First-principles data

- SrMg3Si2 (space group C2/m): r2SCAN rigidity modulus 35.0 GPa, Young's modulus E 85.3 GPa, Poisson ratio 0.22, volumetric mass density 2.63 g/cc, bulk modulus of elasticity 50.8 GPa, universal anisotropy index A^U 0.23
- Ti2Pd3In (space group P-3m1): r2SCAN atomic volume 16.3 A^3/atom
- Ni<sub>2</sub>Pt (space group No. 63): r2SCAN CIE L* 86, CIELAB a* (+ red, − green) 2, color parameter b* 0.00, C* (CIELAB color) 2
- LaAgZnTeO<sub>6</sub> (space group No. 4), (011) face: r2SCAN surface energy σ 0.75 J m⁻²
- LaNi<sub>2</sub>RuB (space group No. 123): r2SCAN V<sub>zz</sub> at the La nucleus 1.77 ×10²¹ V/m², η<sub>Q</sub>(La) 0.00, unsigned quadrupole coupling constant (QCC) of La 8.81 MHz, highest La NQR frequency 1.89 MHz, V<sub>zz</sub> at the Ni nucleus 0.97 ×10²¹ V/m², η<sub>Q</sub>(Ni) 0.28
- MgPtIn (space group No. 189): r2SCAN spectral reflectance R(λ) at 450 nm 62 %, spectral reflectance R(λ) at 550 nm 73 %, spectral reflectance R(λ) at 633 nm 75 %, spectral reflectance R(λ) at 650 nm 76 %
- RbLiWS<sub>4</sub> (space group No. 11): r2SCAN+rVV10 atomic volume 26.5 A^3/atom
- La<sub>2</sub>Mg<sub>3</sub>Ag<sub>2</sub> (space group No. 12): r2SCAN C<sub>11</sub> 75.5 GPa, C<sub>12</sub> 42.8 GPa, C<sub>13</sub> 33.7 GPa, C<sub>22</sub> 72.4 GPa, C<sub>23</sub> 36.6 GPa, C<sub>33</sub> 63.6 GPa
- ordered Ba<sub>0.25</sub>Sr<sub>0.75</sub>S (space group No. 65): r2SCAN+rVV10 F<sub>vib</sub>(50 K) 28 meV/atom, F<sub>vib</sub>(100 K) 24 meV/atom, F<sub>vib</sub>(200 K) 4 meV/atom, F<sub>vib</sub>(298 K) -27 meV/atom, F<sub>vib</sub>(600 K) -166 meV/atom, F<sub>vib</sub>(1000 K) -410 meV/atom
- Pb<sub>3</sub>Hg<sub>2</sub>Se<sub>3</sub>Te<sub>2</sub> (space group No. 8): HISS+SOC (remark: doubtful: it relaxed to a cell whose proportions differ from the given one's by over 8%) computed minimum direct band gap 0.921 eV
- AgIn<sub>0.1</sub>Al<sub>0.9</sub>O<sub>2</sub> (space group No. 166), statistically disordered mixed crystal: HSE06 computed E<sub>g</sub>^SOC 2.66 eV, computed minimum direct band gap over the sampled k-points 4.18 eV, computed bowing parameter b of the energy gap 0.23 eV
- Pd<sub>8</sub>Ag<sub>2</sub>Bi (space group No. 12): r2SCAN Pd 4d partial density of states at the Fermi level per eV per Pd atom 0.43, Ag 4d partial density of states at the Fermi level per eV per Ag atom 0.057, Bi 6s partial density of states at the Fermi level per eV per Bi atom 0.088, Bi 6p partial density of states at the Fermi level per eV per Bi atom 0.38
- La<sub>2</sub>AuAs<sub>2</sub>O (space group No. 12), electron transport: r2SCAN with spin–orbit coupling (remark: The undoped crystal's own electrons and holes change the coefficient by 10 μV/K or more up to 10¹⁹ per cm³ at 300 K, up to 10²⁰ at 600 K and up to 10²⁰ at 900 K, and the second set's often at heavier doping and lower temperature too. Those values hang on the gap, and on giving electrons and holes the same relaxation time. r2SCAN usually makes a gap too narrow. HSE06 gives these bands a gap of 0.27 eV) Seebeck coefficient (1e+18 cm⁻³ doping, 900 K) -3 μV/K, Seebeck coefficient (1e+19 cm⁻³ doping, 900 K) -21 μV/K, Seebeck coefficient (1e+20 cm⁻³ doping, 900 K) -142 μV/K, Seebeck coefficient (1e+21 cm⁻³ doping, 900 K) -91 μV/K
- Ca<sub>3</sub>PtBi<sub>2</sub> (space group No. 62): r2SCAN+rVV10 plasma frequency ω<sub>p</sub> 0.35 eV, rms electron group velocity at E<sub>F</sub> 2.33 ×10⁵ m/s, minimum plasma frequency 0.26 eV, plasma frequency along the direction where it is highest 0.49 eV, resistivity–mean free path product along the best axis 533 ×10⁻¹⁶ Ω m²
- Ca2CuO2I (space group R-3m): r2SCAN shifted to the HSE06 gap with spin–orbit coupling zero-frequency electronic refractive index 2.01, high-frequency dielectric constant 4.05, real part of the complex refractive index at 589 nm 2.09, zero-frequency electronic birefringence Δn(0) 0.046, birefringence (λ = 589 nm) 0.070, Abbe coefficient 17
- Na2Sr2USe6 (space group C2/m): r2SCAN+rVV10 energy above hull (E<sub>hull</sub>) 90 meV/atom, cohesive energy 4.19 eV per atom, volumetric mass density 4.84 g/cc, formation energy with SOC -1.635 eV per atom
- RuIrF<sub>6</sub> (space group No. 148): r2SCAN electron effective mass 7.80 mₑ
- In<sub>0.5625</sub>Ga<sub>0.4375</sub>As<sub>0.1875</sub>P<sub>0.75</sub>Sb<sub>0.0625</sub>/In<sub>0.3125</sub>Al<sub>0.3125</sub>Ga<sub>0.375</sub>As heterostructure, coherently strained to (110)-oriented GaAs: HSE06 with spin–orbit coupling conduction band lineup (In<sub>0.3125</sub>Al<sub>0.3125</sub>Ga<sub>0.375</sub>As measured from In<sub>0.5625</sub>Ga<sub>0.4375</sub>As<sub>0.1875</sub>P<sub>0.75</sub>Sb<sub>0.0625</sub>) 0.098 eV, valence band lineup (In<sub>0.5625</sub>Ga<sub>0.4375</sub>As<sub>0.1875</sub>P<sub>0.75</sub>Sb<sub>0.0625</sub> measured from In<sub>0.3125</sub>Al<sub>0.3125</sub>Ga<sub>0.375</sub>As) -0.080 eV, computed energy gap of In<sub>0.5625</sub>Ga<sub>0.4375</sub>As<sub>0.1875</sub>P<sub>0.75</sub>Sb<sub>0.0625</sub> 1.368 eV, computed energy gap of In<sub>0.3125</sub>Al<sub>0.3125</sub>Ga<sub>0.375</sub>As 1.386 eV
- C4H4KN3O5 (space group P21/c): HSE06 computed energy gap 5.17 eV
- BaRh<sub>2</sub>Al<sub>9</sub> (space group No. 191): r2SCAN Ba 5p PDOS per atom integrated over occupied states 5.9, normalized first moment of the occupied Ba 5p projected density of states about E<sub>F</sub> -14.04 eV, Rh 4d PDOS per atom integrated over occupied states 8.5, normalized first moment of the occupied Rh 4d projected density of states about E<sub>F</sub> -3.90 eV, Al 3p PDOS per atom integrated over occupied states 2.2, normalized first moment of the occupied Al 3p projected density of states about E<sub>F</sub> -3.50 eV
- LiEu<sub>2</sub>(CN<sub>2</sub>)I<sub>3</sub> (space group No. 227): HSE06 computed energy gap 3.26 eV
- LaSc2Ni9 (space group R-3m): r2SCAN magnetization 0.11 T, spin polarisation at the Fermi level -36 %
- CrV(BO<sub>3</sub>)<sub>2</sub> (space group No. 148), temperature: 300: Boltzmann equation in r2SCAN+U r2SCAN+U BTE mode-averaged phonon linewidth normalized by frequency at room temperature 0.51 %, relative contribution of phonon coherences to the lattice thermal conductivity at room temperature (BTE, r2SCAN+U) 0.71 %
- Co<sub>3</sub>(BO<sub>3</sub>)(PO<sub>4</sub>) (space group No. 8): r2SCAN+U formation energy from the elements -1.99 eV per atom
- LiRhF<sub>4</sub> (space group No. 65), +1.2% uniaxial strain along [010]: Hartree-Fock+SOC atomic volume 11.7 A^3/atom
- HfSnSe3 (space group P21/m): r2SCAN+rVV10 Hf–Se nearest-neighbor distance 2.63 Å, Sn–Se nearest-neighbor distance 2.73 Å
- MgAl<sub>2</sub>S<sub>4</sub> (space group No. 166), antisite aluminum on the sulfur sublattice (Al<sub>S</sub>): HSE06 (3+/+) CTL above the VBM 1.51 eV, (3+/+) CTL below the CBM 1.47 eV, (−/3−) CTL above the VBM 2.65 eV, (−/3−) CTL below the CBM 0.33 eV
- PdInTaO<sub>6</sub> (space group No. 102), at 600 K: r2SCAN phonon thermal conductivity 7.3 W/mK, isotopically pure lattice thermal conductivity 7.4 W/mK, lattice thermal conductivity of a polycrystal with 100 nm grains 4.9 W/mK, thermal diffusivity due to phonons 2.3 mm²/s, constant-volume heat capacity 3.25 MJ/(m³ K), heat-capacity-weighted phonon–phonon linewidth in per cent of frequency 2.6
- KNa<sub>2</sub>O(OH) (space group No. 107), sodium self-interstitial (Na<sub>i</sub>): r2SCAN with HSE06 band edges (+/0) CTL above the VBM 3.80 eV, (+/0) CTL below the CBM 0.04 eV
- pyrochlore Cd<sub>2</sub>Nb<sub>2</sub>O<sub>7</sub>: r2SCAN ratio of bulk modulus to shear modulus 1.92, longitudinal acoustic velocity 6.73 km s⁻¹, S-wave velocity V<sub>S</sub> 3.73 km s⁻¹, Debye velocity 4.16 km s⁻¹, θ<sub>Debye</sub> 530 K, κ<sub>min</sub> 1.4 W/mK
- P21/c La2Si2O7(001) on Pnma BaCu2Se2(100): r2SCAN+rVV10 with HSE06 band edges valence band lineup (La<sub>2</sub>Si<sub>2</sub>O<sub>7</sub> measured from BaCu<sub>2</sub>Se<sub>2</sub>) -3.15 eV, conduction band lineup (La<sub>2</sub>Si<sub>2</sub>O<sub>7</sub> measured from BaCu<sub>2</sub>Se<sub>2</sub>) 2.11 eV
- Ag2HgSiSe4 (space group I-42m), electrons: HSE06 with spin–orbit coupling maximum PF/τ at room temperature 1.4 ×10¹⁰ W/(m K² s), maximum PF/τ at 600 K 3.9 ×10¹⁰ W/(m K² s), maximum PF/τ at 900 K 11 ×10¹⁰ W/(m K² s)